Computed values

## Mo2MgO5 [Cmcm], (100) surface, terminated by Mo2MgO5 over Mo2MgO5, from the bulk band edges
r2SCAN+U results
surface IP: 4.7 eV

## SnPb2STe2 [P3m1], (11-20) surface, 11.0 Å thin film
r2SCAN+rVV10+SOC results
surface IP: 4.6 eV

## In4HgP4S [R3m], (01-120) surface, terminated by In4P4S over Hg, from the bulk band edges
HSE06 results
surface IP: 5.8 eV

## Ga2InTeSe2 [Cm], two-dimensional structure, 2L
PBE0@PBE results
remark: doubtful
surface IP: 5.8 eV